First-principles data

With r2SCAN+U, we obtain for manganese chromium vanadium oxide (MnCr₂VO₈) [Cmmm, orthorhombic] an EFG Vzz (Mn) of -3.71 ×10²¹ V/m², a quadrupole asymmetry parameter for manganese of 0.25, an absolute value of eQV_zz/h at the manganese nucleus of 29.6 MHz, a max. NQR freq. (Mn) of 8.78 MHz, an EFG Vzz (Cr) of 5.65 ×10²¹ V/m² and a quadrupole asymmetry parameter for chromium of 0.79.

With r2SCAN meta-GGA, we obtain for CaFe₆Al₆ intermetallic [Immm, orthorhombic] an EFG Vzz (Ca) of -1.09 ×10²¹ V/m², a quadrupole asymmetry parameter for calcium of 0.01, an absolute value of eQV_zz/h at the calcium nucleus of 1.08 MHz and a max. NQR freq. (Ca) of 0.231 MHz.

Calculations on SrRhCu₂ intermetallic [R3̄m, rhombohedral] with r2SCAN meta-GGA yield an EFG Vzz (Cu) of 4.24 ×10²¹ V/m², a quadrupole asymmetry parameter for copper of 0.00, an absolute value of eQV_zz/h at the copper nucleus of 22.5 MHz and a max. NQR freq. (Cu) of 11.3 MHz.

Calculations on strontium yttrium copper telluride (SrYCuTe₃) [P2₁/m, monoclinic] with r2SCAN+rVV10 yield an EFG Vzz (Sr) of -1.66 ×10²¹ V/m², a quadrupole asymmetry parameter for strontium of 0.66, an absolute value of eQV_zz/h at the strontium nucleus of 12.2 MHz, a max. NQR freq. (Sr) of 1.96 MHz, an EFG Vzz (Y) of -1.32 ×10²¹ V/m² and a quadrupole asymmetry parameter for yttrium of 0.19.